Simulation summary

[DFT-r2SCAN] Sc4PbC2S [P-6m2]: ε″ (interband, 0.5 eV) = 2.0, ε″ (interband, 0.75 eV) = 1.9, ε″ (interband, 1 eV) = 3.6, ε″ (interband, 1.25 eV) = 9.2, ε″ (interband, 1.5 eV) = 10, ε″ (interband, 2 eV) = 15
[DFT-r2SCAN] MnPd6Cu5 [Cmmm]: Vzz at the Mn nucleus = 0.14 ×10²¹ V/m², asymmetry parameter of the electric field gradient at Mn = 0.24, Mn quadrupolar coupling constant CQ (absolute value) = 1.12 MHz, frequency of the uppermost Mn NQR line = 0.332 MHz
[DFT-r2SCAN] Y3RhIn3Sn2 [P-62m]: Fermi-level density of states = 0.27 per eV per atom
[DFT-r2SCAN] Sc6NiRu [I4/mmm]: mean Ni spin magnetic moment including the spin polarization it induces = 0.73 Bohr magnetons